ZnOsV6 (space group Pm-3, #200)
functional: DFT (r2SCAN)
cell volume (Z = 1): 106.6 Å³

Ni4Ho5Li4Ge6 (space group P4/mbm, #127)
functional: DFT (r2SCAN)
unit cell volume (38 atoms): 661.2 Å³

GaV6Sb (space group Pm-3, #200)
functional: hybrid DFT (HSE06)
volume of the conventional unit cell (Z = 1): 112.0 Å³

Ga2RuCa (space group R-3m, #166)
functional: DFT (r2SCAN)
unit cell volume (hexagonal axes, Z = 3): 240.8 Å³

AlYSi (space group I4_1md, #109)
functional: vdW-DF-cx
cell volume: 239.6 Å³
number of atoms in the cell: 12

CrMoO5S (space group Pm, #6)
functional: DFT-LDA
remark: doubtful: it relaxed to a cell whose proportions differ from the given one's by over 8%
conventional cell volume: 123.2 Å³
number of atoms in the cell: 8
volume per atom: 15.40 Å³

Y2Pd4GaSi3 (space group P-4m2)
functional: DFT (r2SCAN)
cell volume V: 173.5 Å³
number of atoms in the cell: 10

ordered ZnSe0.25S0.75 (space group P-43m, #215)
functional: PET-OMat-S (machine-learned potential)
unit cell volume: 168.2 Å³
number of atoms in the cell: 8
volume per atom: 21.02 Å³